Compound & Space group & Case & Theory & Remark & Result \\
\hline
Bi$_{4}$GeSe$_{7}$ & P$\bar{3}$m1, no. 164 & holes & r²SCAN+SOC & The undoped crystal's own electrons and holes change the coefficient by 10 μV/K or more up to 10¹⁸ per cm³ at 300 K, up to 10¹⁹ at 600 K and up to 10²⁰ at 900 K, and the second set's often at heavier doping and lower temperature too. Those values, of which some even have their sign reversed, hang on the gap, and on giving electrons and holes the same relaxation time. r2SCAN usually makes a gap too narrow. HSE06 gives these bands a gap of 0.23 eV & S at carrier concentration 1e+19 cm⁻³ and T = 600 K 215 μV/K; S at carrier concentration 1e+20 cm⁻³ and T = 600 K 225 μV/K; S at carrier concentration 1e+21 cm⁻³ and T = 600 K 88 μV/K \\
BaCu$_{2}$O$_{2}$ & I4$_{1}$/amd, no. 141 & holes & r²SCAN+SOC & - & S at carrier concentration 1e+18 cm⁻³ and T = 600 K 686 μV/K; S at carrier concentration 1e+19 cm⁻³ and T = 600 K 488 μV/K; S at carrier concentration 1e+20 cm⁻³ and T = 600 K 296 μV/K; S at carrier concentration 1e+21 cm⁻³ and T = 600 K 138 μV/K \\
SrHf(AsO4)2 & C2/m & holes & HSE06+SOC & - & S at carrier concentration 1e+18 cm⁻³ and T = 600 K 799 μV/K; S at carrier concentration 1e+19 cm⁻³ and T = 600 K 601 μV/K; S at carrier concentration 1e+20 cm⁻³ and T = 600 K 402 μV/K; S at carrier concentration 1e+21 cm⁻³ and T = 600 K 202 μV/K \\
AgInTeSe & I2$_{1}$2$_{1}$2$_{1}$, no. 24 & holes & HSE06+SOC & - & S at carrier concentration 1e+18 cm⁻³ and T = 600 K 575 μV/K; S at carrier concentration 1e+19 cm⁻³ and T = 600 K 379 μV/K; S at carrier concentration 1e+20 cm⁻³ and T = 600 K 196 μV/K; S at carrier concentration 1e+21 cm⁻³ and T = 600 K 73 μV/K \\
alpha-V$_{2}$O$_{5}$ & Pmmn, no. 59 & holes & HSE06+SOC & - & S at carrier concentration 1e+18 cm⁻³ and T = 600 K 785 μV/K; S at carrier concentration 1e+19 cm⁻³ and T = 600 K 587 μV/K; S at carrier concentration 1e+20 cm⁻³ and T = 600 K 389 μV/K; S at carrier concentration 1e+21 cm⁻³ and T = 600 K 201 μV/K \\
KInTe$_{2}$ & I4/mcm, no. 140 & electron carriers & HSE06+SOC & - & S at carrier concentration 1e+18 cm⁻³ and T = 600 K -462 μV/K; S at carrier concentration 1e+19 cm⁻³ and T = 600 K -275 μV/K; S at carrier concentration 1e+20 cm⁻³ and T = 600 K -150 μV/K; S at carrier concentration 1e+21 cm⁻³ and T = 600 K -73 μV/K \\
beta-Ca$_{2}$SiO$_{4}$ & - & holes & r²SCAN+SOC & The holes are so heavy that they may hop rather than move in bands, which the calculation assumes & S at carrier concentration 1e+18 cm⁻³ and T = 600 K 818 μV/K; S at carrier concentration 1e+19 cm⁻³ and T = 600 K 620 μV/K; S at carrier concentration 1e+20 cm⁻³ and T = 600 K 421 μV/K; S at carrier concentration 1e+21 cm⁻³ and T = 600 K 220 μV/K \\
BaCa$_{2}$In$_{6}$O$_{12}$ & P$\bar{6}$, no. 174 & holes & r²SCAN+SOC & The holes are so heavy that they may hop rather than move in bands, which the calculation assumes & S at carrier concentration 1e+18 cm⁻³ and T = 600 K 839 μV/K; S at carrier concentration 1e+19 cm⁻³ and T = 600 K 641 μV/K; S at carrier concentration 1e+20 cm⁻³ and T = 600 K 443 μV/K; S at carrier concentration 1e+21 cm⁻³ and T = 600 K 247 μV/K \\
Ga2SnSe4 & Cccm & holes & r²SCAN+SOC & - & S at carrier concentration 1e+18 cm⁻³ and T = 600 K 570 μV/K; S at carrier concentration 1e+19 cm⁻³ and T = 600 K 374 μV/K; S at carrier concentration 1e+20 cm⁻³ and T = 600 K 196 μV/K; S at carrier concentration 1e+21 cm⁻³ and T = 600 K 62 μV/K \\
As$_{2}$P & C2/m, no. 12 & electron carriers & r²SCAN+SOC & The undoped crystal's own electrons and holes change the coefficient by 10 μV/K or more up to 10¹⁸ per cm³ at 900 K, and the second set's often at heavier doping and lower temperature too. Those values hang on the gap, and on giving electrons and holes the same relaxation time. r2SCAN usually makes a gap too narrow. HSE06 gives these bands a gap of 1.47 eV & S at carrier concentration 1e+18 cm⁻³ and T = 600 K -611 μV/K; S at carrier concentration 1e+19 cm⁻³ and T = 600 K -414 μV/K; S at carrier concentration 1e+20 cm⁻³ and T = 600 K -226 μV/K; S at carrier concentration 1e+21 cm⁻³ and T = 600 K -81 μV/K \\
Ca$_{2}$MgMoO$_{6}$ & P2$_{1}$/c, no. 14 & electron carriers & HSE06+SOC & - & S at carrier concentration 1e+18 cm⁻³ and T = 600 K -741 μV/K; S at carrier concentration 1e+19 cm⁻³ and T = 600 K -543 μV/K; S at carrier concentration 1e+20 cm⁻³ and T = 600 K -350 μV/K; S at carrier concentration 1e+21 cm⁻³ and T = 600 K -176 μV/K \\
AuCdSb & F-43m & holes & r²SCAN+SOC & The undoped crystal's own electrons and holes change the coefficient by 10 μV/K or more up to 10²¹ per cm³ at 300 K, up to 10²¹ at 600 K and up to 10²¹ at 900 K, and the second set's often at heavier doping and lower temperature too. Those values hang on the overlap, and on giving electrons and holes the same relaxation time. r2SCAN can close a real gap. HSE06 gives these bands no gap & S at carrier concentration 1e+18 cm⁻³ and T = 600 K 2 μV/K; S at carrier concentration 1e+19 cm⁻³ and T = 600 K 2 μV/K; S at carrier concentration 1e+20 cm⁻³ and T = 600 K 2 μV/K; S at carrier concentration 1e+21 cm⁻³ and T = 600 K 5 μV/K \\
KSn$_{2}$Cl$_{5}$ & I4/mcm, no. 140 & holes & HSE06+SOC & - & S at carrier concentration 1e+18 cm⁻³ and T = 600 K 720 μV/K; S at carrier concentration 1e+19 cm⁻³ and T = 600 K 521 μV/K; S at carrier concentration 1e+20 cm⁻³ and T = 600 K 323 μV/K; S at carrier concentration 1e+21 cm⁻³ and T = 600 K 129 μV/K \\
BaGe & Cmcm, no. 63 & electron carriers & r²SCAN+SOC & The undoped crystal's own electrons and holes change the coefficient by 10 μV/K or more up to 10²¹ per cm³ at 300 K, up to 10²¹ at 600 K and up to 10²¹ at 900 K, and the second set's often at heavier doping and lower temperature too. Those values hang on the overlap, and on giving electrons and holes the same relaxation time. r2SCAN can close a real gap. HSE06 gives these bands no gap & S at carrier concentration 1e+18 cm⁻³ and T = 600 K -14 μV/K; S at carrier concentration 1e+19 cm⁻³ and T = 600 K -14 μV/K; S at carrier concentration 1e+20 cm⁻³ and T = 600 K -17 μV/K; S at carrier concentration 1e+21 cm⁻³ and T = 600 K -37 μV/K \\
CuYCaSeS2 & Cmcm & n-type carriers & r²SCAN+SOC & - & S at carrier concentration 1e+18 cm⁻³ and T = 600 K -581 μV/K; S at carrier concentration 1e+19 cm⁻³ and T = 600 K -384 μV/K; S at carrier concentration 1e+20 cm⁻³ and T = 600 K -193 μV/K; S at carrier concentration 1e+21 cm⁻³ and T = 600 K -57 μV/K \\
Sc3InS6 & R3 & electrons & HSE06+SOC & - & S at carrier concentration 1e+18 cm⁻³ and T = 600 K -691 μV/K; S at carrier concentration 1e+19 cm⁻³ and T = 600 K -492 μV/K; S at carrier concentration 1e+20 cm⁻³ and T = 600 K -296 μV/K; S at carrier concentration 1e+21 cm⁻³ and T = 600 K -112 μV/K \\
TiGe$_{2}$O$_{6}$ & C2/c, no. 15 & holes & r²SCAN+SOC & - & S at carrier concentration 1e+18 cm⁻³ and T = 600 K 767 μV/K; S at carrier concentration 1e+19 cm⁻³ and T = 600 K 569 μV/K; S at carrier concentration 1e+20 cm⁻³ and T = 600 K 371 μV/K; S at carrier concentration 1e+21 cm⁻³ and T = 600 K 179 μV/K \\